Calculated properties

Within r2SCAN meta-GGA, Ir18 Mo16 Ru19 Zn27 [P-4m2, #115] is found to have a unit cell volume of 1126 Å³ and a number of atoms in the cell of 80.

Ag1 Nb1 [Pmma, #51] was studied in PET-OMAD-S (machine-learned potential), where its cell volume V equals 68.08 Å³ and its number of formula units Z equals 2.

Within r²SCAN+U, CrTi2V2O8 [P1] is found to have a unit cell volume (Z = 2) of 270.4 Å³.

Within GGA-PBEsol, Ge4 Ir3 Ni4 Ru1 [P3m1, #156] is found to have a volume of the unit cell of 155.0 Å³ and a number of formula units Z of 1.